DFT results

r2SCAN gives Cu<sub>5</sub>Au<sub>2</sub>Zn<sub>2</sub> [C2] a unit-cell volume (Z = 4) of 480.6 Å³.
MACE-MPA-0 (machine-learned potential) gives Ru<sub>2</sub>PtAl<sub>4</sub> [R-3m] a unit-cell volume (hexagonal axes, 21 atoms) of 313.9 Å³.
r2SCAN predicts that LaTiTaO<sub>6</sub> [Pna2<sub>1</sub>] has a unit-cell volume (36 atoms) of 452.9 Å³.
PBEsol predicts that Mg<sub>3</sub>Zn<sub>3</sub>W<sub>2</sub>N<sub>8</sub> [Pm] has a unit-cell volume of 199.7 Å³ and a number of formula units Z of 1.